First-principles data

According to r2SCAN+rVV10, Ge3AsTe2 (space group R-3m, no. 166) has a density of 5.81 g/cm³, a cohesive energy of 3.39 eV/atom and a states at Fermi level of 0.094 per eV per atom.

At the r²SCAN level, Mn5Te8 (space group P-3m1, no. 164) shows a density of 6.16 g/cm³, an energy above competing phases of 20 meV/atom, a cohesive energy of 3.08 eV/atom and a states at Fermi level of 0.38 per eV per atom.

At the r²SCAN level, Na2Ca2NF3 (space group R-3m) shows a density of 2.94 g/cm³ and a cohesive energy of 4.31 eV/atom.

According to r²SCAN, Na4LiIO6 (space group C2/m, no. 12) has a density of 3.82 g/cm³, an energy above competing phases of 5 meV/atom and a cohesive energy of 3.52 eV/atom.

According to r2SCAN+D4, SiH3(NH2) (space group Cmc21, no. 36) has a density of 1.06 g/cm³.

At the r²SCAN level, KBiO2 (space group C2/c) shows a density of 6.09 g/cm³.

According to r2SCAN+rVV10, TaBS (space group P-3m1, no. 164) has a density of 8.84 g/cm³, an energy above competing phases of -35 meV/atom, a cohesive energy of 6.95 eV/atom and a states at Fermi level of 0.15 per eV per atom.

According to r²SCAN, ReSbO6 (space group R-3, no. 148) has a density of 6.90 g/cm³, an energy above competing phases of 45 meV/atom and a cohesive energy of 4.89 eV/atom.